DFT results

Crystal & Symmetry & Theory & Result \\
\hline
hexagonal Al$_{2}$Hf$_{6}$Zn & No. 189 & r2SCAN & Fermi-level density of states g(E$_{F}$) in the presence of SOC 0.78 per eV per atom; cohesive energy per atom with spin-orbit coupling (SOC) 5.24 eV atom⁻¹ \\
orthorhombic NiRhSn$_{2}$ & No. 26 & r2SCAN & Fermi-level density of states g(E$_{F}$) in the presence of SOC 0.37 per eV per atom \\
VMoSb4 & Cm & r2SCAN & Fermi-level density of states g(E$_{F}$) in the presence of SOC 0.22 per eV per atom \\
tetragonal Ba$_{2}$Bi$_{2}$PSc$_{2}$ & No. 139 & r²SCAN+rVV10 & Fermi-level density of states g(E$_{F}$) in the presence of SOC 0.85 per eV per atom \\
hexagonal KSe$_{3}$Ta & No. 186 & r²SCAN+rVV10 & Fermi-level density of states g(E$_{F}$) in the presence of SOC 0.11 per eV per atom \\
orthorhombic Ag$_{4}$Au$_{2}$Sr & No. 65 & r2SCAN & Fermi-level density of states g(E$_{F}$) in the presence of SOC 0.33 per eV per atom \\
orthorhombic Co$_{6}$Hf$_{5}$Ta & No. 71 & r2SCAN & Fermi-level density of states g(E$_{F}$) in the presence of SOC 0.51 per eV per atom; cohesive energy per atom with spin-orbit coupling (SOC) 5.82 eV atom⁻¹ \\
CsMnUS3 & Cmcm & r²SCAN+rVV10 & Fermi-level density of states g(E$_{F}$) in the presence of SOC 0.23 per eV per atom \\
orthorhombic NbNi$_{2}$SeTe & No. 62 & r²SCAN+rVV10 & Fermi-level density of states g(E$_{F}$) in the presence of SOC 0.60 per eV per atom \\
cubic AgBiCu$_{4}$ & No. 216 & r2SCAN & Fermi-level density of states g(E$_{F}$) in the presence of SOC 0.16 per eV per atom \\
tetragonal Bi$_{3}$In$_{12}$Mg & No. 123 & r2SCAN & Fermi-level density of states g(E$_{F}$) in the presence of SOC 0.46 per eV per atom \\
cubic InNi$_{2}$Ta & No. 225 & r2SCAN & Fermi-level density of states g(E$_{F}$) in the presence of SOC 0.51 per eV per atom \\
tetragonal Au$_{3}$Ba$_{2}$Ge$_{4}$Mg & No. 115 & r2SCAN & Fermi-level density of states g(E$_{F}$) in the presence of SOC 0.37 per eV per atom \\
monoclinic Nb$_{2}$RhTe$_{6}$ & No. 12 & r²SCAN+rVV10 & Fermi-level density of states g(E$_{F}$) in the presence of SOC 0.46 per eV per atom \\
tetragonal Co$_{2}$NbPt & No. 123 & r2SCAN & Fermi-level density of states g(E$_{F}$) in the presence of SOC 0.29 per eV per atom; cohesive energy per atom with spin-orbit coupling (SOC) 5.47 eV atom⁻¹ \\
tetragonal ordered Hf$_{0.5}$Ti$_{0.5}$Al & No. 123 & r2SCAN & Fermi-level density of states g(E$_{F}$) in the presence of SOC 0.75 per eV per atom; cohesive energy per atom with spin-orbit coupling (SOC) 4.86 eV atom⁻¹ \\
tetragonal Ag$_{2}$Ca$_{3}$Sn & No. 123 & r2SCAN & Fermi-level density of states g(E$_{F}$) in the presence of SOC 0.52 per eV per atom \\
monoclinic AsGaSbSr$_{2}$ & No. 11 & r²SCAN+rVV10 & Fermi-level density of states g(E$_{F}$) in the presence of SOC 0.43 per eV per atom \\
tetragonal CrO$_{6}$PtTi & No. 102 & r2SCAN & Fermi-level density of states g(E$_{F}$) in the presence of SOC 0.03 per eV per atom; cohesive energy per atom with spin-orbit coupling (SOC) 5.40 eV atom⁻¹ \\
BiGaAsO6 & P-31c & r2SCAN & Fermi-level density of states g(E$_{F}$) in the presence of SOC 0.22 per eV per atom \\
tetragonal In$_{7}$Pt$_{2}$Y & No. 139 & r2SCAN & Fermi-level density of states g(E$_{F}$) in the presence of SOC 0.38 per eV per atom \\
cubic ordered Ta$_{0.5}$Nb$_{0.5}$Zn$_{2}$ & No. 216 & r2SCAN & Fermi-level density of states g(E$_{F}$) in the presence of SOC 0.38 per eV per atom; cohesive energy per atom with spin-orbit coupling (SOC) 3.49 eV atom⁻¹ \\
rhombohedral AlCHf$_{2}$ & No. 166 & r2SCAN & Fermi-level density of states g(E$_{F}$) in the presence of SOC 0.25 per eV per atom; cohesive energy per atom with spin-orbit coupling (SOC) 6.55 eV atom⁻¹ \\
BaIr2Ge2 & I4/mmm & r2SCAN & Fermi-level density of states g(E$_{F}$) in the presence of SOC 0.21 per eV per atom \\